Calculated properties

We ran r²SCAN+rVV10 shifted to the HSE06 gap on TaSn2Na3Se6 in C2/m and found that its refractive index at 589 nm (along a) is 1.78, its refractive index at 589 nm (along b) is 1.89 and its refractive index at 589 nm (perpendicular to the ab plane) is 3.09. We ran r²SCAN+rVV10 shifted to the HSE06 gap on AsHS2 in Pna21 and found that its refractive index at 589 nm (along a) is 2.53, its refractive index at 589 nm (along b) is 2.73 and its refractive index at 589 nm (along c) is 2.63.